DFT results

formula; space group; system; theory; remark; energy relative to the Cmmm order [meV/atom]
Y₄AsP₂Sb; Imma; Imma chemical order, 62% hetero-pairs; r2SCAN-L; doubtful: it includes the strain energy of another functional's geometry; 18.14